crystal  symmetry  case  functional  remark  result
Al$_{7}$YN$_{8}$  Cm, #8  mobile electrons  HSE06+SOC  -  Seebeck coefficient at 300 K (doping 1e+18 per cm³) -336 μV/K; Seebeck coefficient at 300 K (doping 1e+19 per cm³) -154 μV/K; Seebeck coefficient at 300 K (doping 1e+20 per cm³) -43 μV/K
Al$_{3}$PtIrNiZr$_{3}$  P-6, #174  -  r²SCAN  -  unscreened plasma energy of free electrons 3.27 eV; least unscreened plasma energy over polarisations 0.93 eV; lowest plasmon 16.71 eV; sunlight absorbed by an opaque piece 43 %; daylight through a 10 nm film 17 %; width of hyperbolic range 0.50 eV
Ag3NbS3Se  R3m  -  r²SCAN  -  volume 28 Å³ per atom
Ti  P6/mmm  Sc substituting for Ti (14-fold site), 1 in 36  HSE03  -  density of states within about 0.4 eV of the Fermi level 0.702 states/eV per atom
olivine Mg$_{2}$GeO$_{4}$  -  (010) face, top layer half a layer of Mg, then O, from the bulk band edges  r²SCAN  -  surface ionization energy 7.3 eV
Cr$_{4}$CoMgO$_{8}$  I-4m2, #119  -  r2SCAN+U  -  shear modulus 76.4 GPa; Young's modulus 202 GPa; Poisson ratio 0.32; density 4.79 g/cm³; hydrostatic bulk modulus 192 GPa; universal anisotropy index 0.40
Ca2HgGe  I4/mmm  -  MACE-MPA-0 (machine-learned potential)  doubtful  volume 26 Å³ per atom
Sn$_{2}$AsSe  I4$_{1}$/amd, #141  -  r2SCAN+rVV10  -  states at Fermi level with spin-orbit coupling 0.35 per eV per atom
ZrBaTeO$_{6}$  P-31c, #163  temperature: 300 K  r²SCAN  -  frequency below which heat is carried (50%) 59 cm-1; frequency below which heat is carried (90%) 224 cm-1
cubic MgO$_{2}$  -  point defect $\mathrm{As_{O}}$  r2SCAN, against HSE06's band edges  -  defect's donor level, below the conduction-band bottom 4.53 eV; defect's acceptor level, above the valence-band top 1.83 eV; defect's deepest level, from the nearer band edge 1.83 eV; peak of the defect's emission 1.66 eV; defect's classical barrier to capture 0.21 eV
PtAgCuAl  P42/mmc  -  HSE  -  volume 15 Å³ per atom
CoF$_{2}$  Pnma, #62  -  r2SCAN+U  -  electron mass (along b) 12 m_e; electron mass (along c) 24 m_e
Th4CoPd14In  C2/m  -  GGA-PBEsol  -  bulk modulus 160 GPa
SnPd$_{2}$SrSb  P4/nmm, #129  -  r²SCAN  -  nearest neighbours (Pd–Sb) 2.65 Å; nearest neighbours (Pd–Sn) 2.71 Å; nearest neighbours (Sr–Sb) 3.48 Å
KCdSb  P4/nmm  -  r2SCAN+rVV10  -  energy above hull 6 meV/atom; cohesive energy 2.20 eV/atom; density 4.82 g/cm³; formation energy with spin-orbit coupling -0.514 eV/atom
Cd0.6875Mg0.3125S/Ge0.90625Sn0.09375 on Ge0.90625Sn0.09375(110)  -  -  HSE06+SOC  this method failed a lab check: barrier for electrons  electron barrier from the first layer into the second -0.015 eV